According to r2SCAN, a (110) slab of monoclinic neodymium orthoniobate (space group C2/c) (terminated by NdO over O) has a surface energy of 1.22 J/m². At the r2SCAN level, a (111) slab of orthorhombic LaCo2GeC (space group Cmcm) shows a surface energy of 1.56 J/m². At the r2SCAN level, a (100) slab of triclinic Mn13Ge2 (space group P-1) shows a surface energy of 1.33 J/m². According to r2SCAN, a (10-11) slab of rhombohedral ZrFe6Ge4 (space group R-3m) (terminated by a half-occupied layer of Zr over Fe) has a surface energy of 1.61 J/m². At the PBEsol level, the (11-20) surface of Cs2Y2S3Te (space group P3m1) (6.2 Å film) shows a surface energy of 0.56 J/m². According to r2SCAN, a (20-1) slab of monoclinic In4TiO8 (space group C2/m) has a surface energy of 0.92 J/m². According to r2SCAN, the (110) surface of Ca3Mg9Al8Si12O48 (space group C2) (remark: may be polar) has a surface energy of 1.94 J/m². According to r2SCAN, a (102) slab of tetragonal CuZn2AlSe4 (space group I-4) has a surface energy of 0.48 J/m². At the SevenNet-l3i5+D3(BJ) (machine-learned potential) level, a (100) slab of monoclinic KGeF3 (space group P2_1/m) (13.5 Å thick) shows a surface energy of 0.29 J/m². According to r2SCAN, a (100) slab of monoclinic magnesium metaborate (space group C2/c) has a surface energy of 0.51 J/m². According to r2SCAN, the (0001) surface of CePt2B (space group P6222) (ending in half a plane of B over CePt2) has a surface energy of 1.45 J/m². At the r2SCAN level, a (101) slab of scheelite zirconium orthogermanate (terminated by O over Ge, O and O) shows a surface energy of 1.73 J/m². At the r2SCAN+rVV10 level, a (100) slab of orthorhombic Sr2ScGeSe5 (space group Cmc2_1) (terminated by a half-occupied layer of Sr2ScGeSe5 over Sr2ScGeSe5) shows a surface energy of 0.71 J/m². According to r2SCAN, a (10-10) slab of hexagonal Mn3Pt (space group P6_3/mmc) has a surface energy of 1.73 J/m². At the r2SCAN+rVV10 level, the (100) surface of Ba3Sn2P4 (space group P21/c) (ending in Ba (out of BaSn) over half a plane of P, half a plane of P, Sn, 2 Ba, Sn (out of BaSn) and P) (remark: The ionisation energy lies outside the usual range, so it may be wrong) shows a surface energy of 0.85 J/m². According to r2SCAN+rVV10, the (11-2) surface of La6P2Te3S (space group C2/m) (ending in 3 La over P2Te3S) has a surface energy of 0.72 J/m². At the r2SCAN level, a (100) slab of monoclinic vanadium diphosphide (space group C2/m) (terminated by P over P and V) shows a surface energy of 1.76 J/m². According to LDA, a (100) slab of orthorhombic ordered Ga0.5Al0.5As (space group Imm2) (3.7 Å thick) (remark: doubtful: it includes the strain energy of another functional's geometry) has a surface energy of 0.46 J/m². At the r2SCAN+rVV10 level, the (001) surface of Cu2MgGeTe4 (space group I-42m) (ending in half a plane of Cu over 2 Te) shows a surface energy of 0.45 J/m². According to r2SCAN, a (10-11) slab of rhombohedral NaErSe2 (space group R-3m) (terminated by a half-occupied layer of Na over Se) has a surface energy of 0.67 J/m². At the r2SCAN level, the (012) surface of Ba2CuSn3 (space group Fmmm) shows a surface energy of 0.60 J/m². At the HSEsol level, a (100) slab of tetragonal Pd3Sn (space group I4/mmm) (6.1 Å thick) (remark: doubtful: it includes the strain energy of another functional's geometry) shows a surface energy of 1.56 J/m². According to r2SCAN+rVV10, a (010) slab of sinoite (disilicon dinitride oxide) has a surface energy of 2.42 J/m². According to PBEsol, a (011) slab of orthorhombic HfTl (space group Cmcm) (remark: perhaps lowered by a distortion) has a surface energy of 0.91 J/m². According to r2SCAN+rVV10, a (100) slab of tetragonal Hf3GeO8 (space group I-42m) has a surface energy of 1.94 J/m². At the r2SCAN+rVV10 level, the (0001) surface of (SF6)(F2) (space group R-3) shows a surface energy of 0.10 J/m². At the r2SCAN level, the (130) surface of Cs2CdTe2 (space group Ibam) shows a surface energy of 0.15 J/m². According to r2SCAN, a (100) slab of monoclinic La2Fe2Si2C (space group C2/m) (terminated by a half-occupied layer of C over La) has a surface energy of 1.73 J/m². At the r2SCAN level, a (011) slab of orthorhombic La4Ga6O15 (space group Ima2) shows a surface energy of 1.21 J/m². According to r2SCAN, the (211) surface of V6IrSi (space group Pm-3) has a surface energy of 2.95 J/m². According to r2SCAN+U, a (10-1) slab of monoclinic Al2V3O6 (space group C2/m) has a surface energy of 1.18 J/m². According to r2SCAN, a (110) slab of orthorhombic Sc3IrO (space group Cmcm) has a surface energy of 1.40 J/m².